formula & symmetry & case & method & remark & result \\
\hline
AlCu$_3$Mg$_2$ & P6$_3$/mmc & - & r2SCAN & metallic, and in good metals electrons carry most of the heat & Pugh's ductility index (B/G) 1.62; longitudinal speed of sound 5.98 km s⁻¹; sound velocity v$_T$ (shear mode) 3.48 km s⁻¹; mean acoustic wave velocity 3.86 km s⁻¹; Debye temperature (Θ$_D$) 470 K; κ$_L$,min 1.2 W/mK \\
ordered MgS$_{0.2}$Se$_{0.8}$ & I4/mmm & +0.75% biaxial strain in the (001) plane & r2SCAN & - & lowest optical-branch frequency at the BZ center (negative for an imaginary mode) 69.73 cm⁻¹; one-third of the trace of the high-frequency dielectric tensor 5.577; polarization-averaged long-wavelength refractive index 2.362; extraordinary minus ordinary refractive index -0.010 \\
Pt$_2$Co$_3$Fe & P2/m & - & EAM (force field) & - & lowest optical-branch frequency at the BZ center (negative for an imaginary mode) 56.67 cm⁻¹ \\
CsCl-type YbIn (110)/cubic GaP (110) Schottky contact & - & - & r2SCAN+rVV10 with HSE06 band edges & this method failed a lab check: a barrier's change between two metals on one substrate & Schottky barrier Φ$_n$ 1.03 eV; Schottky barrier Φ$_p$ 1.18 eV \\